Q: What does r²SCAN+rVV10 give for Ba2Y3Te6 in C2/m?
A: The energy above hull is 28 meV/atom, the cohesive energy is 4.78 eV/atom, the states at Fermi level is 0.30 per eV per atom, the unenhanced Sommerfeld coefficient is 7.9 mJ/(mol K²), the density is 5.32 g/cm³ and the formation energy with spin-orbit coupling is -1.815 eV/atom.

Task: estimate the PET-MAD, harmonic, at constant volume, on a structure that the potential relaxed and DFT didn't result for Mg2SrGe in Cmcm.
Answer: harmonic heat capacity at 298 K by a learned potential 94.4 J/(mol K)

Task: estimate the r²SCAN+U, harmonic, at constant volume result for MoSrRa2O6 in I4/m.
Answer: harmonic heat capacity at 298 K by r2SCAN+U 209 J/(mol K)

Task: estimate the PBEsol+DMFT result for CoLuPO in P4/nmm.
Answer: electronic heat capacity coefficient γ 9.660 mJ/(mol K²)